At the B3LYP level, B1 praseodymium arsenide shows a unit cell volume of 234.2 Å³ and a number of atoms in the cell of 8. At the PET-OMAD-S (machine-learned potential) level, ZnMg3Se3Te (space group No. 6) shows a unit-cell volume of 214.1 Å³, a number of formula units Z of 1 and a volume per atom of 26.77 Å³. At the PET-OMat-S+D3(BJ) (machine-learned potential) level, InCd2AgSe2S2 (space group No. 42) shows a unit cell volume of 844.0 Å³ and a number of atoms in the cell of 32. At the GGA-PBE level, IrMgSr2O6 (space group No. 225) (remark: not the ground state) shows a unit-cell volume (Z = 4) of 502.8 Å³ and a volume per atom of 12.57 Å³. According to LAK, Cd2AgV (space group No. 123) has a volume of the conventional unit cell (Z = 1) of 81.32 Å³. According to r²SCAN, GaSc4GeC2 (space group No. 187) has a volume of the conventional unit cell of 135.6 Å³, a number of formula units Z of 1 and a volume per atom of 16.95 Å³. At the r²SCAN level, SnRh3Sr3 (space group No. 63) shows a unit cell volume of 699.7 Å³ and a number of formula units Z of 4. At the r²SCAN+rVV10 level, Tl2HgGeSe4 (space group I-42m) shows a cell volume V (Z = 2) of 432.6 Å³. According to GGA-PBEsol, Co4Ni4CN (space group No. 123) has a cell volume of 100.2 Å³, a number of formula units Z of 1 and a volume per atom of 10.02 Å³. According to r²SCAN+rVV10, As2O3 (space group P21) has a cell volume V (Z = 4) of 319.0 Å³ and a volume per atom of 15.95 Å³. At the GGA-PBEsol level, Au5Mg (space group No. 189) shows a cell volume V (6 atoms) of 102.0 Å³. At the r²SCAN+rVV10 level, GaCuNa2P2 (space group No. 72) shows a unit cell volume (24 atoms) of 428.9 Å³ and a volume per atom of 17.87 Å³. According to rVV10, ScGeTe3 (space group No. 162) has a unit cell volume of 318.2 Å³ and a number of atoms in the cell of 10. According to MACE-MPA-0 (machine-learned potential), AlGaS3 (space group No. 167) has a volume of the conventional unit cell (hexagonal axes, 30 atoms) of 561.3 Å³. At the SevenNet-0 (machine-learned potential) level, Ag2Cr (space group No. 63) (remark: not the ground state) shows a cell volume of 209.6 Å³ and a number of formula units Z of 4. According to r²SCAN, Mn6HfGe6 (space group No. 191) has a cell volume V (Z = 1) of 182.5 Å³. According to MACE-MPA-0 (machine-learned potential), Ga3AlN2Sb2 (space group No. 8) has a unit-cell volume of 305.1 Å³ and a number of formula units Z of 2. According to AM05, GaAu2 (space group No. 194) has a volume of the unit cell of 112.2 Å³ and a number of formula units Z of 2. At the AM05 level, Au2Hf (space group No. 139) shows a volume of the conventional unit cell of 107.0 Å³ and a number of atoms in the cell of 6. At the optB86b-vdW level, δ′-niobium nitride shows a unit cell volume of 42.40 Å³ and a number of formula units Z of 2. At the r²SCAN+U level, CuCo2O4H (space group R-3m) shows a unit cell volume (hexagonal axes) of 209.3 Å³ and a number of atoms in the cell of 24. According to r²SCAN, Ni2NpGe2 (space group No. 139) has a unit-cell volume (10 atoms) of 161.4 Å³. According to HSE, CuRuHfSi2 (space group No. 119) has a cell volume of 145.1 Å³ and a number of atoms in the cell of 10. According to revTPSS, wurtzite-stannite copper cadmium germanium sulfide (space group No. 31) has a unit cell volume (Z = 2) of 318.2 Å³. At the GGA-PBEsol level, AlAs (aluminum arsenide) (remark: doubtful) shows a unit cell volume (8 atoms) of 182.7 Å³. According to r²SCAN, TcSiP (space group No. 36) has a cell volume V (Z = 4) of 171.6 Å³ and a volume per atom of 14.30 Å³. At the r²SCAN level, La3RhGa3Ge2 (space group P-62m) shows a cell volume V of 202.5 Å³ and a number of formula units Z of 1. According to optB88-vdW, AlTi3HfN3 (space group No. 187) has a volume of the conventional unit cell (Z = 2) of 194.1 Å³ and a volume per atom of 12.13 Å³. According to MACE-MPA-0 (machine-learned potential), In3PAs2 (space group No. 25) has a conventional cell volume of 343.1 Å³, a number of atoms in the cell of 12 and a volume per atom of 28.59 Å³. At the GGA-PBEsol level, Al4CuPt (space group No. 123) shows a cell volume V of 98.62 Å³, a number of formula units Z of 1 and a volume per atom of 16.44 Å³. At the PET-OMAD-S (machine-learned potential) level, Cd5Se4Te (space group No. 160) shows a unit cell volume (hexagonal axes) of 879.1 Å³ and a number of formula units Z of 3. At the rigid-ion Morse (force field) level, Li2TiSiO5 (space group P4/nmm) (remark: doubtful: it relaxed to a cell whose proportions differ from the given one's by over 8%) shows a unit cell volume of 175.1 Å³ and a number of atoms in the cell of 18.